compound; space group; functional; result
L21 SnFe2Ti; -; DFT (r2SCAN); "conventional cell volume 215.5 Å³; number of atoms in the cell 16; volume per atom 13.47 Å³"
SnMg2GeN4; Pc; DFT (r2SCAN); "conventional cell volume 204.8 Å³; number of atoms in the cell 16"
Ga2Mo; P6222; PET-OMat-S (machine-learned potential); conventional cell volume (Z = 6) 324.7 Å³
MgCdSSe; P3m1; PET-OMAD-S (machine-learned potential); "conventional cell volume 202.7 Å³; number of formula units Z 2"
SnZrK2S4; P2/c; r2SCAN+rVV10; "conventional cell volume (16 atoms) 398.4 Å³; volume per atom 24.90 Å³"
AlAuS2; Fdd2; r2SCAN+rVV10; "conventional cell volume 676.2 Å³; number of atoms in the cell 32"
A15 SnMo3; Pm-3n; hybrid DFT (HSE06); "conventional cell volume 130.5 Å³; number of atoms in the cell 8; volume per atom 16.31 Å³"
potassium gallium hydride (KGaH4); F-43m; HISS; "conventional cell volume 393.5 Å³; number of atoms in the cell 24"